Simulation summary

Compound & Symmetry & Case & Functional & Remark & Result \\
\hline
non-crystalline Al2O3–ZrO2 (70.9 mol% Al2O3, 29.1 mol% ZrO2) & - & - & r²SCAN & a learned potential made the glass & static dielectric constant 12.301 \\
V2AmGdO8 & I-4m2 & - & r²SCAN & - & field gradient Vzz (Gd) 4.38 ×10²¹ V/m²; field gradient's asymmetry (Gd) 0.03; quadrupole coupling size (Gd) 135 MHz; highest NQR line (Gd) 67.3 MHz \\
Cu2BiRbF8 & I422 & - & r²SCAN & - & distance to the next valence band of its spin 0.00 eV \\
BaAs2P & C2 & - & r2SCAN+rVV10 & - & volume 26.4 Å³ per atom \\
MgMnF4 & P21/c & - & r2SCAN+rVV10 & - & largest spin moment on one atom 4.413 μB \\
delafossite AgInO2 & R-3m & - & optPBE-vdW & - & shear modulus (Hill average) 29.68 GPa; Young's modulus (Hill average) 81.59 GPa; elastic constant C11 157.8 GPa; elastic constant C12 63.70 GPa; elastic constant C13 72.07 GPa \\
IrCoSb2Te2 & P21 & - & vdW-DF3-opt1 & - & energy of mixing from IrSbTe and CoSbTe in the P213 structure 8.676 meV/atom \\
LaPd2Al2 & P4/nmm & (001) surface & r²SCAN & - & surface energy 1.31 J/m² \\
Te & Pm-3m & substitutional Se dopant, site fraction 1/64 & r²SCAN & - & substitution energy 0.27 eV \\
Y2Si4CN6 & P21/c & - & r2SCAN shifted to the HSE06 gap & - & refractive index at 589 nm (along b) 2.26; refractive index at 589 nm (nearly perpendicular to the ab plane) 2.28; refractive index at 589 nm (at 7° from a) 2.28 \\
CuBa2TeS5 & Cmc21 & - & r2SCAN+rVV10 & - & electrons per atom (filled shells, Ba 5p) 6.0; band centre from the valence band top (filled shells, Ba 5p) -12.18 eV; electrons per atom (filled shells, Cu 3d) 9.5; band centre from the valence band top (filled shells, Cu 3d) -2.48 eV; electrons per atom (filled shells, Te 5s) 1.9; band centre from the valence band top (filled shells, Te 5s) -11.62 eV \\
Cu4MgSb & F-43m & - & r²SCAN & - & colour CIELAB (L*) 83; colour CIELAB (a*) 6; colour CIELAB (b*) 0.00; colour CIELAB (C*) 6 \\